With r2SCAN, we obtain for Sn<sub>3</sub>AlPd<sub>12</sub> in P4/mmm, tetragonal a real part of the dielectric function at 633 nm of -6.9 and an imaginary permittivity ε″ at 633 nm of 32. Calculations on MnWP<sub>2</sub> in P6<sub>3</sub>/mmc, hexagonal with r2SCAN yield a V<sub>zz</sub> at the P nucleus of 0.06 ×10²¹ V/m² and a phosphorus electric field gradient (EFG) asymmetry parameter of 0.00. Calculations on zinc tin diphosphide (ZnSnP<sub>2</sub>) in P-4m2, tetragonal (at 300 K) with r2SCAN yield an ω at 50% κ<sub>ph</sub> accumulation of 55 cm⁻¹ and an ω at 90% κ<sub>ph</sub> accumulation of 102 cm⁻¹. Calculations on NASICON-type AgHf<sub>2</sub>P<sub>3</sub>O<sub>12</sub> with r2SCAN yield a mean on-site force constant Φ<sub>ii</sub> of Ag of 33 N/m, a mean on-site force constant Φ<sub>ii</sub> of Hf of 415 N/m, a mean on-site force constant Φ<sub>ii</sub> of P of 1022 N/m and a mean on-site force constant Φ<sub>ii</sub> of O of 356 N/m.